Calculated properties

| Compound | Space group | System | Functional | Result |
|---|---|---|---|---|
| CH10AlFN2O6P2 | Cmcm | sulfur-on-fluorine substitution | r2SCAN+rVV10 with HSE06 band edges | transition level ε(2+/3+) measured down from the CBM 6.94 eV; transition level ε(+/2+) measured from the VBM 1.08 eV; transition level ε(+/2+) measured down from the CBM 6.26 eV; transition level ε(0/+) measured from the VBM 2.03 eV; transition level ε(0/+) measured down from the CBM 5.31 eV |
| Ba10PtV6O24 | P-3 | temperature: 300 | Boltzmann equation in PET-MAD, on a structure that the potential relaxed and DFT didn't | average phonon linewidth-to-frequency ratio at room temperature from the Boltzmann transport equation with a machine-learned interatomic potential 11.04 % |